Computed values

Sr2Pd4GeP3 in P-4m2; r²SCAN; formation energy -0.81 eV/atom
BaCuO<sub>6</sub>Te in P-31c; r²SCAN; formation energy -1.44 eV/atom